triclinic Al$_{6}$Mg$_{5}$O$_{14}$ (P$\bar{1}$) by DD-RSH-CAM -> calculated excess of the least direct gap over the band gap by DD-RSH-CAM 0.05 eV
2H-MoTe2 (P63/mmc) by DD-RSH-CAM with spin-orbit coupling -> calculated excess of the least direct gap over the band gap by DD-RSH-CAM 0.15 eV
monoclinic Na$_{3}$GeTe$_{3}$ (C2/c) by DD-RSH-CAM with spin-orbit coupling -> calculated excess of the least direct gap over the band gap by DD-RSH-CAM 0.08 eV
tetragonal LuLiO$_{2}$ (I4$_{1}$/amd) by DD-RSH-CAM with spin-orbit coupling -> calculated excess of the least direct gap over the band gap by DD-RSH-CAM 0.00 eV
monoclinic GaTe by DD-RSH-CAM with spin-orbit coupling -> calculated excess of the least direct gap over the band gap by DD-RSH-CAM 0.03 eV
Ba6La2Al4O15 (Cc) by DD-RSH-CAM with spin-orbit coupling -> calculated excess of the least direct gap over the band gap by DD-RSH-CAM 0.04 eV